Simulation summary

Compound; Space group; Functional; Result
hexagonal MoB2; P6_3/mmc; PW91; "cell volume V 110.2 Å³; number of formula units Z 4"
tetragonal InBAs2; I-42d; r2SCAN+rVV10; "cell volume V 314.2 Å³; number of formula units Z 4"
tetragonal Pd5V; P4/nmm; r2SCAN; cell volume V (12 atoms) 175.6 Å³
Al4N3P; Amm2; PBEsol; "cell volume V 202.1 Å³; number of atoms in the cell 16; volume per atom 12.63 Å³"
rhombohedral Cr4Te5Se3; R3; PBEsol; "cell volume V (hexagonal axes) 753.1 Å³; number of formula units Z 3"
orthorhombic BiLiRb2; Cmcm; vdW-DF-C09; "cell volume V 635.8 Å³; number of atoms in the cell 16"
rhombohedral GaPd6Ba2As; R-3m; r2SCAN; "cell volume V (hexagonal axes, Z = 3) 657.5 Å³; volume per atom 21.92 Å³"
HfNi2P2; P-3m1; MACE-MPA-0 (machine-learned potential); "cell volume V (Z = 1) 71.94 Å³; volume per atom 14.39 Å³"